Computed values

Crystal; Symmetry; Case; Functional; Result
Ca3 Fe3 O14 Sb1 Si2; P321, No. 150; -; r2SCAN+U; "size of the spin moment per iron atom with spin-orbit interaction included 3.84 μ_B; total m_s (with SOC) 5.00 μB per formula unit"
Ag2 Pd3; P4/mmm, No. 123; (001) biaxial strain, ε_∥ = +2%, ε_⊥ = 0; HSEsol; "density of electronic states g(E) within roughly 0.2 eV on either side of the Fermi level 0.468 states/eV per atom; ΔE vs. the undeformed cell 11.95 meV atom⁻¹; mean in-plane stress (negative in compression) 5.830 GPa"